When Sn2V2Zn (space group I4/mmm) is calculated with r2SCAN, the enthalpy of formation is 0.04 eV per atom.
When Br4Te (space group C2/c) is calculated with r²SCAN+rVV10, the mean net atomic charge of Te from Bader analysis is 1.42 e and the mean net atomic charge of Br from Bader analysis is -0.36 e.
When AgBa2Pt3Si4 (space group P-4m2) is calculated with r2SCAN, the interband contribution to ε_2 at 0.5 eV is 65, the interband contribution to ε_2 at 0.75 eV is 51, the interband contribution to ε_2 at 1 eV is 33, the interband contribution to ε_2 at 1.25 eV is 22, the interband contribution to ε_2 at 1.5 eV is 20 and the interband contribution to ε_2 at 2 eV is 12.
When Cu2HfPd5 (space group I4/mmm) is calculated with r2SCAN, the reflection dip wavelength λ_dip is 610 nm and the R at the reflectance dip is 58 %.
When AsBiSe3 (space group R3m) is calculated with HSE06 + spin-orbit coupling, the undoped conductivity σ along lattice vector a divided by scattering time τ at 300 K is 0.00019 ×10¹⁸ per Ω m s, the undoped conductivity σ along lattice vector a divided by scattering time τ at 600 K is 0.058 ×10¹⁸ per Ω m s, the undoped conductivity σ along lattice vector a divided by scattering time τ at 900 K is 0.52 ×10¹⁸ per Ω m s, the intrinsic σ/τ along c at 300 K is 8.6e-05 ×10¹⁸ per Ω m s, the intrinsic σ/τ along c at 600 K is 0.021 ×10¹⁸ per Ω m s and the intrinsic σ/τ along c at 900 K is 0.18 ×10¹⁸ per Ω m s.
When CoCuF5 (space group Immm) is calculated with r²SCAN+U, the distance to the convex hull is 88 meV per atom and the ρ is 4.02 g/cc.
When CaGaPd2 (space group P6_3/mmc) is calculated with r2SCAN, the principal EFG component V_zz at the Ca site is -2.65 ×10²¹ V/m², the quadrupole asymmetry parameter for calcium is 0.00, the magnitude of e²qQ/h at the Ca site is 2.61 MHz, the highest zero-field quadrupole resonance frequency of the Ca nuclei is 0.559 MHz, the principal EFG component V_zz at the Pd site is 3.43 ×10²¹ V/m² and the quadrupole asymmetry parameter for palladium is 0.00.
We ran r²SCAN with HSE06 band edges on a Mg monovacancy (V_Mg) in B3 MgS and found that its charge-state transition level (-1/-2) referenced to the VBM is 2.66 eV and its charge-state transition level (-1/-2) under the CBM is 1.87 eV.